| compound | symmetry | theory | result |
|---|---|---|---|
| Na₂GeVO₅ | #129 | hybrid DFT (HSE06) | volume of the unit cell 224.8 Å³; number of atoms in the cell 18 |
| Hf₂SnSiO₈ | #119 | DFT-PBEsol | volume of the unit cell 286.8 Å³; number of formula units Z 2; volume per atom 11.95 Å³ |
| Mo₄GaSe₈ | #216 | SevenNet-l3i5 (machine-learned potential) | volume of the unit cell 1094 Å³; number of atoms in the cell 52 |
| Ta₂MoS₅Se | #8 | r2SCAN+D3(BJ)-ATM | volume of the unit cell (18 atoms) 350.6 Å³; volume per atom 19.48 Å³ |
| CaAuGaAl₂ | #107 | DFT (r2SCAN) | volume of the unit cell (Z = 2) 196.8 Å³ |
| CdZn2Te3 | P3m1 | PET-MAD-S 1.6 (machine-learned potential) | volume of the unit cell 183.9 Å³; number of formula units Z 1; volume per atom 30.65 Å³ |
| SrAlSiN3 | Pmn21 | r2SCAN+rVV10 | volume of the unit cell 290.9 Å³; number of formula units Z 4 |
| K₂AlH₅ | #123 | HISS | volume of the unit cell (Z = 1) 122.7 Å³ |
| NaHg2InS4 | I-42m | DFT (r2SCAN) | volume of the unit cell (Z = 2) 420.2 Å³ |
| PaSc₃Ru₃ | #160 | DFT (r2SCAN) | volume of the unit cell (hexagonal axes) 400.5 Å³; number of formula units Z 3 |
| BiInS₃ | #62 | r2SCAN+rVV10 | volume of the unit cell (20 atoms) 456.4 Å³; volume per atom 22.82 Å³ |
| tetragonal zircon bismuth orthovanadate | #141 | DFT-PBEsol | volume of the unit cell (Z = 4) 342.0 Å³ |
| Mg₂NCl (magnesium nitride chloride) | #166 | r2SCAN+rVV10 | volume of the unit cell (hexagonal axes, 12 atoms) 165.8 Å³ |
| MoN (molybdenum mononitride) | #189 | DFT-PBEsol | volume of the unit cell 63.52 Å³; number of formula units Z 3 |
| RbHg₂AlTe₄ | #23 | MACE-MPA-0 (machine-learned potential) | volume of the unit cell (Z = 2) 645.4 Å³; volume per atom 40.34 Å³ |
| TiNb5 | Cmmm | DFT (r2SCAN) | volume of the unit cell 214.2 Å³; number of formula units Z 2 |